Simulation summary

r²SCAN gives Sr5Sm2O8 (space group P-3m1) (remark: 4f moments left out) a net spin moment of 0.0 μB/atom.
r²SCAN predicts that cubic Ba₂HfTiO₆ (space group Fm3̄m) has a net spin moment of 0.0 μB/atom.